PET-OMat-S (machine-learned potential) predicts that BaSrMgS$_{2}$I$_{2}$ in Cmcm, No. 63 has a bulk modulus of 29 GPa.
SevenNet-l3i5 (machine-learned potential) predicts that Ni$_{5}$TlP (nickel thallium phosphide) in P4/mmm, No. 123 has a bulk modulus of 145 GPa.